In₆Ir₄Sr in I4̄2m by DFT (r2SCAN) → states at the Fermi level per eV per atom of its element (Sr 4d) 0.29, states at the Fermi level per eV per atom of its element (Ir 5d) 0.69, states at the Fermi level per eV per atom of its element (In 5s) 0.065, states at the Fermi level per eV per atom of its element (In 5p) 0.54
InY₄ in C2/m by DFT (r2SCAN) → states at the Fermi level per eV per atom of its element (Y 4d) 0.83, states at the Fermi level per eV per atom of its element (In 5s) 0.009, states at the Fermi level per eV per atom of its element (In 5p) 0.22
BiCu₂Se₃ in Cc by r2SCAN+rVV10 → states at the Fermi level per eV per atom of its element (Bi 6s) 0.053, states at the Fermi level per eV per atom of its element (Bi 6p) 0.11, states at the Fermi level per eV per atom of its element (Cu 3d) 0.60, states at the Fermi level per eV per atom of its element (Se 4p) 0.73
InPt₆Sc₁₂ in Im3̄ by DFT (r2SCAN) → states at the Fermi level per eV per atom of its element (Sc 3d) 0.92, states at the Fermi level per eV per atom of its element (Pt 5d) 0.078, states at the Fermi level per eV per atom of its element (In 5s) 0.005, states at the Fermi level per eV per atom of its element (In 5p) 0.23